DFT results

| formula | space group | case | functional | remark | result | measured |
|---|---|---|---|---|---|---|
| carbon dioxide | P4₂/mnm, tetragonal | - | MGGAC | - | computed min. direct gap 8.347 eV | - |
| calcium magnesium disilicate | C2/c, monoclinic | - | GW (G0W0@r²SCAN) | - | computed band-gap energy 8.04 eV | - |
| scandium orthoniobate | Pnc2, orthorhombic | interstitial Sc | r²SCAN with HSE06 band edges | further charges may be stable | (3+/2+) thermodynamic transition level above the valence band edge 3.81 eV; (3+/2+) thermodynamic transition level below the conduction band edge 1.11 eV | - |
| Ru₃Sc₂Y | P4/mmm, tetragonal | - | r2SCAN | - | resistivity–mean free path product along the worst axis 8.67 ×10⁻¹⁶ Ω m² | - |
| Au₂Ba | P6/mmm, hexagonal | - | r²SCAN + SOC | The undoped crystal's own electrons and holes change the coefficient by 10 μV/K or more up to 10²¹ per cm³ at 300 K, up to 10²¹ at 600 K and up to 10²¹ at 900 K, and the second set's often at heavier doping and lower temperature too. Those values, of which some even have their sign reversed, hang on the overlap, and on giving electrons and holes the same relaxation time. r2SCAN can close a real gap. HSE06 gives these bands no gap | electrical conductivity per relaxation time σ/τ of the undoped material at 300 K 350 ×10¹⁸ per Ω m s; electrical conductivity per relaxation time σ/τ of the undoped material at 600 K 340 ×10¹⁸ per Ω m s; electrical conductivity per relaxation time σ/τ of the undoped material at 900 K 340 ×10¹⁸ per Ω m s | - |
| sulvanite-type Cu3TaSe4 | P-43m | holes | r²SCAN + SOC | - | Seebeck coefficient (1e+18 cm⁻³ doping, 300 K) 557 uV/K; Seebeck coefficient (1e+19 cm⁻³ doping, 300 K) 362 uV/K; Seebeck coefficient (1e+20 cm⁻³ doping, 300 K) 184 uV/K; Seebeck coefficient (1e+21 cm⁻³ doping, 300 K) 66 uV/K | - |
| FePtV₂ | P4/mmm, tetragonal | - | r2SCAN | - | interband imaginary permittivity ε″ at 3 eV 20; interband imaginary permittivity ε″ at 5 eV 9.6 | - |
| In₂LaPd₅ | Immm, orthorhombic | - | r2SCAN | - | interband imaginary permittivity ε″ at 0.5 eV 34; interband imaginary permittivity ε″ at 0.75 eV 31; interband imaginary permittivity ε″ at 1 eV 30; interband imaginary permittivity ε″ at 1.25 eV 21; interband imaginary permittivity ε″ at 1.5 eV 18; interband imaginary permittivity ε″ at 2 eV 20 | - |
| ordered Ti₀.₅Zr₀.₅GeAs | P4mm, tetragonal | - | WC | - | mean density of states in a window of roughly ±0.2 eV centred on EF 0.373 states/eV per atom | - |
| NaP₂S₆Tb | P1̄, triclinic | (1̄12) facet, top layer a half layer of S, then a half layer of S and S | r2SCAN | 4f levels left out | energy of occupied surface states above the valence band maximum 0.12 eV; isotropic part of the surface stress tensor (positive for tension) 0.0 N/m | - |
| FeNbSc | Amm2, orthorhombic | - | r2SCAN | - | spontaneous magnetization 0.25 T; electron spin polarisation at εF 0.0 % | - |
| SnSr₄Te₅ | I4/mmm, tetragonal | - | r²SCAN+rVV10 | - | computed smallest direct gap including spin–orbit coupling (SOC) 0.88 eV | - |
| β-AlInₓGa₁₋ₓO₃ (x = 0.25)–β-(InₓGa₁₋ₓ)₂O₃ (x = 0.125) heterointerface, strained to β-In₀.₂₅Ga₁.₇₅O₃ (010) | - | - | a dielectric-dependent hybrid + SOC | - | conduction band discontinuity ΔEc (positive if higher in β-In₀.₂₅Ga₁.₇₅O₃) -0.814 eV; computed band gap Eg of β-AlIn₀.₂₅Ga₀.₇₅O₃ 5.578 eV; computed band gap Eg of β-In₀.₂₅Ga₁.₇₅O₃ 4.747 eV | - |
| AuMg₄Pd₅ | P4/mmm, tetragonal | - | r2SCAN | - | palladium 4d density of states at the Fermi energy per eV per palladium atom 0.16; gold 5d density of states at the Fermi energy per eV per gold atom 0.070 | - |
| Ca3Al3TaSi2O14 | P321 | - | r2SCAN | - | shear modulus G 51.4 GPa; Young's modulus 134 GPa; ν 0.30; ρ_calc 4.02 g cm⁻³; bulk modulus of elasticity 112 GPa; universal anisotropy index A^U 0.16 | density 4.04 g/cm³ (langasite type, single crystal, 298 K) |
| Cu4ZnAl | C2/m | - | PET-OMAD-S (machine-learned potential) | - | compression modulus 131 GPa | - |
| IrGaGe | F-43m | - | r2SCAN | - | iridium 5d density of states at the Fermi energy per eV per iridium atom 0.63; gallium 4s density of states at the Fermi energy per eV per gallium atom 0.081; gallium 4p density of states at the Fermi energy per eV per gallium atom 0.33; germanium 4s density of states at the Fermi energy per eV per germanium atom 0.11; germanium 4p density of states at the Fermi energy per eV per germanium atom 0.41 | - |
| AgAs₅Ba₈ | I4̄, tetragonal | - | r²SCAN + SOC | - | spin splitting of the valence band 76 meV; SOC-induced conduction-band spin splitting 10 meV | - |
| Sn2GeZnS4 | Pm | - | rVV10 | - | directionally averaged hole effective mass (harmonic mean) 1.097 mₑ; GH 13.29 GPa; polycrystalline Young's modulus (Hill) 34.31 GPa; ν_VRH 0.290 | - |
| BiMnGaO5 | P-1 | - | r²SCAN+U | the magnetic order is undecided | site magnetic moment (max.) 2.63 μB; spontaneous magnetization 0.37 T | - |
| monoclinic hafnium dioxide | P2₁/c, monoclinic | S–Li defect pair (S_O–Liᵢ) | HSE06 | S_O–Li_i(+7) may not be converged; the host may rearrange around S_O–Li_i(+7); S_O(+8) may not be converged; a level of S_O–Li_i may be missing | pairing energy (positive if bound) for Fermi level at the host's own trapped hole's level -1.81 eV | - |
| stannite Cu2ZnGeSe4 | I-42m | - | r2SCAN | - | one-dimensional rms displacement of Cu atoms at 0 K 0.053 Å; one-dimensional rms displacement of Zn atoms at 0 K 0.049 Å; one-dimensional rms displacement of Ge atoms at 0 K 0.041 Å; one-dimensional rms displacement of Se atoms at 0 K 0.042 Å | - |
| K₂Mg(CO₃)₂·4H₂O | P2₁/c, monoclinic | (101̄) facet, top layer H, then H, O₂H₂, O and KC | r²SCAN+rVV10 | - | energy of occupied surface states above the valence band maximum 0.38 eV; isotropic part of the surface stress tensor (positive for tension) 0.0 N/m | - |
| hexagonal GST147 | P3̄m1, trigonal | - | vdW-DF-cx | - | average volume per atom 30.8 Å³ per atom | - |